Computed values

## NbSn2 contact to ZnO(0001)
r²SCAN with HSE06 band edges results
remark: this method failed its lab check
electron barrier: -0.62 eV
hole barrier: 3.12 eV